Computed values

Pt$_{6}$Co$_{5}$ (space group Immm, no. 71); HSEsol (remark: doubtful: it relaxed to a cell whose proportions differ from the given one's by over 8%; another spin order may be lower); total magnetic moment per formula unit 13.40 Bohr magnetons
Sn$_{3}$Ni$_{2}$Ag$_{7}$ (space group P3m1, no. 156); r2SCAN; total magnetic moment per formula unit 0.33 Bohr magnetons
PdCa$_{2}$ (space group Pnma, no. 62); r2SCAN; total magnetic moment per formula unit 0.00 Bohr magnetons
FeLiK$_{4}$Si$_{2}$O$_{8}$ (space group Pca2$_{1}$, no. 29); r2SCAN; total magnetic moment per formula unit 0.00 Bohr magnetons
Al$_{3}$Cr (space group I4/mmm, no. 139); LDA (remark: not the ground state); total magnetic moment per formula unit 2.26 Bohr magnetons
RbGe3As3 (space group Pnma); r²SCAN+rVV10; total magnetic moment per formula unit 0.00 Bohr magnetons
MnSeS (space group Pmn2$_{1}$, no. 31); r2SCAN; total magnetic moment per formula unit 0.00 Bohr magnetons
Zn$_{2}$MnSrBaAs$_{2}$O$_{2}$ (space group I4mm, no. 107); r2SCAN (remark: other calculations of this phase find no net moment); total magnetic moment per formula unit 4.86 Bohr magnetons
Pd$_{5}$Ba (space group P6/mmm, no. 191); r2SCAN; total magnetic moment per formula unit 0.00 Bohr magnetons
ScCrF5 (space group Pnma); r²SCAN+U (remark: the magnetic order is undecided); total magnetic moment per formula unit 4.00 Bohr magnetons
PbNiCu$_{2}$O$_{4}$ (space group P2/m, no. 10); r2SCAN (remark: not the ground state); total magnetic moment per formula unit 2.00 Bohr magnetons
AlNi$_{5}$Se (space group P4/mmm, no. 123); r2SCAN; total magnetic moment per formula unit 0.00 Bohr magnetons
TlBrO$_{3}$ (space group R3m, no. 160); r2SCAN; total magnetic moment per formula unit 0.00 Bohr magnetons
Cr$_{12}$Ga$_{2}$Mn$_{3}$Se$_{24}$ (space group I-4m2, no. 119); r2SCAN; total magnetic moment per formula unit 51.00 Bohr magnetons
ZnCuMnP$_{2}$ (space group Immm, no. 71); r²SCAN+rVV10; total magnetic moment per formula unit 0.00 Bohr magnetons
ZnFe$_{6}$Ge (space group P4/mmm, no. 123); PBEsol (remark: another spin order may be lower); total magnetic moment per formula unit 13.71 Bohr magnetons
TaScGe (space group P4/nmm, no. 129); r²SCAN+rVV10; total magnetic moment per formula unit 0.57 Bohr magnetons
AuLa$_{4}$Si$_{5}$O$_{18}$ (space group P1, no. 1); r2SCAN (remark: the magnetic order is undecided); total magnetic moment per formula unit 1.00 Bohr magnetons
MnBPb (space group P2$_{1}$/m, no. 11); LDA (remark: another spin order may be lower); total magnetic moment per formula unit 2.95 Bohr magnetons
NiSr$_{2}$ (space group C2/m, no. 12); r²SCAN+rVV10 (remark: the magnetic order is undecided); total magnetic moment per formula unit 0.00 Bohr magnetons
CoPd (space group R-3m, no. 166); PBEsol (remark: not the ground state); total magnetic moment per formula unit 0.00 Bohr magnetons
Pt$_{2}$Cr (space group I4/mmm, no. 139); r2SCAN; total magnetic moment per formula unit 0.00 Bohr magnetons
Sn$_{2}$Bi$_{2}$O$_{5}$ (space group P2$_{1}$/c, no. 14); r²SCAN+rVV10; total magnetic moment per formula unit 0.00 Bohr magnetons
NbMnP (space group Pnma); RPBE (remark: other calculations of this phase find no net moment); total magnetic moment per formula unit 1.15 Bohr magnetons
Sc3ZrMo4C8 (space group P-3m1); PBEsol; total magnetic moment per formula unit 0.00 Bohr magnetons
PtPd$_{3}$CoFe$_{5}$ (space group Pmm2, no. 25); r2SCAN (remark: another spin order may be lower); total magnetic moment per formula unit 18.85 Bohr magnetons
C$_{5}$H$_{3}$N$_{2}$Cl$_{5}$ (space group P1, no. 1); r²SCAN+D4; total magnetic moment per formula unit 0.00 Bohr magnetons
Ba$_{2}$LiNaSb$_{2}$ (space group Pmn2$_{1}$, no. 31); r2SCAN; total magnetic moment per formula unit 0.00 Bohr magnetons
ZnIr$_{2}$Co (space group Fm-3m, no. 225); r2SCAN; total magnetic moment per formula unit 3.81 Bohr magnetons
RhCu (space group Pm-3m); revTPSS (remark: another spin order may be lower); total magnetic moment per formula unit 1.04 Bohr magnetons
CoCuInAl (space group P4mm); r2SCAN (remark: another spin order may be lower); total magnetic moment per formula unit 0.71 Bohr magnetons
PtVTa$_{2}$ (space group P4$_{2}$/mmc, no. 131); r2SCAN; total magnetic moment per formula unit 0.00 Bohr magnetons